DFT results

r2SCAN run on tetragonal SrPt2CuGa intermetallic [I-4m2] finished: field gradient Vzz (Sr) = 5.33 ×10²¹ V/m², field gradient's asymmetry (Sr) = 0.00, quadrupole coupling size (Sr) = 39.3 MHz, highest NQR line (Sr) = 6.55 MHz, field gradient Vzz (Cu) = -0.76 ×10²¹ V/m², field gradient's asymmetry (Cu) = 0.00
r2SCAN run on rhombohedral titanium niobium manganese germanide (Ti4Nb2Mn6Ge) [R-3m] finished: density = 6.71 g/cm³, cohesive energy = 4.40 eV/atom, states at Fermi level = 0.74 per eV per atom
r2SCAN run on LaScGa [Cmcm] finished: electrons per atom (filled shells, La 5d) = 2.1, band centre from the Fermi level (filled shells, La 5d) = -1.14 eV, electrons per atom (filled shells, La 4f) = 0.1, band centre from the Fermi level (filled shells, La 4f) = -0.76 eV, electrons per atom (filled shells, Sc 3d) = 1.7, band centre from the Fermi level (filled shells, Sc 3d) = -0.96 eV
r2SCAN run on rhombohedral CoPt intermetallic [R-3m], fixed RhPt cell finished: lowest optical phonon at the zone centre (negative if imaginary) = -41.64 cm⁻¹
r2SCAN run on orthorhombic Zr3MnIr2 intermetallic [Cmmm] finished: magnetisation = 0.27 T, spin polarisation at Fermi level = -5 %
r2SCAN+U+rVV10 run on trigonal rubidium strontium vanadium bromide (RbSrVBr6) [P-31c] finished: site moments (V) = 1.86 μB
r2SCAN+rVV10 and r2SCAN run on orthorhombic CsSmGeS4 [P212121] finished: elastic constant (C44) = 10.8 GPa, elastic constant (C55) = 6.9 GPa, elastic constant (C66) = 14.8 GPa
r2SCAN run on orthorhombic Ba3Cu9Zn2 intermetallic [Immm] finished: field gradient Vzz (Zn) = 7.49 ×10²¹ V/m², field gradient's asymmetry (Zn) = 0.15, quadrupole coupling size (Zn) = 22.1 MHz, highest NQR line (Zn) = 6.60 MHz
r2SCAN with HSE06 band edges run on rhombohedral BiAlO3, missing Bi atom, under the most favorable growth conditions for the defect finished: formation energy with Fermi level at valence band top (charge +1) = 5.01 eV, formation energy with Fermi level at valence band top (charge -1) = 6.53 eV, formation energy with Fermi level at valence band top (charge -2) = 6.84 eV, formation energy with Fermi level at valence band top (charge -3) = 7.56 eV
r2SCAN+rVV10 shifted to the HSE06 gap run on monoclinic Hg2BrF3 [C2/m] finished: computed onset above band gap = 0.28 eV, onset of direct absorption at 10 per μm = 3.95 eV, direct absorption at 589 nm = 0.00 per μm, efficiency of an ideal solar cell 0.5 μm thick by direct absorption = 7.4 %
r2SCAN-L run on cubic calcium lanthanum oxide (CaLa2O4) [Fd-3m] finished: volume = 18.5 Å³/atom
r2SCAN on a learned potential's paths run on rhombohedral MgCN2 [R-3m], Mg vacancy (V_Mg) diffusion, ion charge: 2, path: the easiest that leads in all three directions finished: migration barrier in all three directions = 3.77 eV